* W2O5 (tungsten(V) oxide) (C2/c, #15): r2SCAN total magnetic moment per formula unit 0.00 μB
* MnFe5Ni2 (Pmmm): vdW-DF2 (remark: another spin order may be lower) total magnetic moment per formula unit 17.15 μB